Computed values

Calculations on AgRh2Ba5 (space group #140) with r2SCAN meta-GGA yield a color coordinate L* of 77, an a* (CIELAB colour) of 3, a b* value of -2 and a colour coordinate C* (CIELAB) of 4. With r2SCAN meta-GGA, we obtain for SrNbIr (space group P4/nmm) a color coordinate L* of 67, an a* (CIELAB colour) of 6, a b* value of 0.00 and a colour coordinate C* (CIELAB) of 6. Calculations on LaZn2Al3 (space group C2/m) with r2SCAN meta-GGA yield a color coordinate L* of 84, an a* (CIELAB colour) of 0.00, a b* value of 0.00 and a colour coordinate C* (CIELAB) of 1. With r2SCAN meta-GGA, we obtain for Ga3Ag (space group #25) a color coordinate L* of 93, an a* (CIELAB colour) of -1, a b* value of 0.00 and a colour coordinate C* (CIELAB) of 1. With r2SCAN meta-GGA, we obtain for Cu4Mg3 (space group #139) a color coordinate L* of 87, an a* (CIELAB colour) of -3, a b* value of -3 and a colour coordinate C* (CIELAB) of 4. With r2SCAN meta-GGA, we obtain for Rh4Sr2Ge3Sb (space group #115) a color coordinate L* of 77, an a* (CIELAB colour) of 3, a b* value of 9 and a colour coordinate C* (CIELAB) of 9. Calculations on Rh5BaAs3 (space group #63) with r2SCAN meta-GGA yield a color coordinate L* of 79, an a* (CIELAB colour) of 1, a b* value of 2 and a colour coordinate C* (CIELAB) of 2. With r2SCAN meta-GGA, we obtain for Ga3ZrLa (space group #63) a color coordinate L* of 74, an a* (CIELAB colour) of 3, a b* value of 0.00 and a colour coordinate C* (CIELAB) of 3. Calculations on AlZn2RhY4 (space group #166) with r2SCAN meta-GGA yield a color coordinate L* of 74, an a* (CIELAB colour) of 4, a b* value of -2 and a colour coordinate C* (CIELAB) of 4. Calculations on Al2Mg (space group #194) with r2SCAN meta-GGA yield a color coordinate L* of 94, an a* (CIELAB colour) of 0.00, a b* value of 0.00 and a colour coordinate C* (CIELAB) of 0.00. Calculations on Zn2Pd6P (space group #189) with r2SCAN meta-GGA yield a color coordinate L* of 77, an a* (CIELAB colour) of 1, a b* value of 3 and a colour coordinate C* (CIELAB) of 3. With r2SCAN meta-GGA, we obtain for La3NiIr (space group C2/m) a color coordinate L* of 76, an a* (CIELAB colour) of -2, a b* value of 4 and a colour coordinate C* (CIELAB) of 5. With r2SCAN meta-GGA, we obtain for Pd2Cu3 (space group P4/mmm) a color coordinate L* of 83, an a* (CIELAB colour) of 0.00, a b* value of 5 and a colour coordinate C* (CIELAB) of 5. With r2SCAN meta-GGA, we obtain for PbAgEr (space group #189) a color coordinate L* of 77, an a* (CIELAB colour) of -1, a b* value of -3 and a colour coordinate C* (CIELAB) of 3. Calculations on Pd2TaMg (space group #123) with r2SCAN meta-GGA yield a color coordinate L* of 82, an a* (CIELAB colour) of -5, a b* value of 15 and a colour coordinate C* (CIELAB) of 16. With r2SCAN meta-GGA, we obtain for TiHfCAs (space group #164) a color coordinate L* of 73, an a* (CIELAB colour) of -2, a b* value of 1 and a colour coordinate C* (CIELAB) of 2. With r2SCAN meta-GGA, we obtain for RhMn2V (space group #123) a color coordinate L* of 76, an a* (CIELAB colour) of -1, a b* value of -3 and a colour coordinate C* (CIELAB) of 3. Calculations on Bi5GaBa2 (space group #107) with r²SCAN+rVV10 yield a color coordinate L* of 81, an a* (CIELAB colour) of 0.00, a b* value of 0.00 and a colour coordinate C* (CIELAB) of 0.00. With r2SCAN meta-GGA, we obtain for Cu4RhMg5 (space group #123) a color coordinate L* of 89, an a* (CIELAB colour) of 0.00, a b* value of 1 and a colour coordinate C* (CIELAB) of 1. With r2SCAN meta-GGA, we obtain for RhNiLaSbP (space group #129) a color coordinate L* of 69, an a* (CIELAB colour) of 1, a b* value of -1 and a colour coordinate C* (CIELAB) of 2. Calculations on α-U with r2SCAN meta-GGA yield a color coordinate L* of 86, an a* (CIELAB colour) of -1, a b* value of 1 and a colour coordinate C* (CIELAB) of 1. Calculations on Ga2AgNi2 (space group #127) with r2SCAN meta-GGA yield a color coordinate L* of 76, an a* (CIELAB colour) of -3, a b* value of 1 and a colour coordinate C* (CIELAB) of 3. With r2SCAN meta-GGA, we obtain for Ga3Ni4Ta (space group #166) a color coordinate L* of 75, an a* (CIELAB colour) of -1, a b* value of -1 and a colour coordinate C* (CIELAB) of 1. With r²SCAN+rVV10, we obtain for Nb2PtSe4S2 (space group C2/m) a color coordinate L* of 66, an a* (CIELAB colour) of 1, a b* value of -2 and a colour coordinate C* (CIELAB) of 2.